DFT results

crystal	space group	system	theory	remark	surface formation energy [J/m²]
PmAg$_{3}$Te$_{3}$	R$\bar{3}$	(11$\bar{2}$6) face	r²SCAN+rVV10	-	0.51
Mg$_{2}$CdZn$_{2}$Se$_{5}$	Imm2	(100) face, film thickness 6.2 Å	N12	doubtful: it includes the strain energy of another functional's geometry	0.35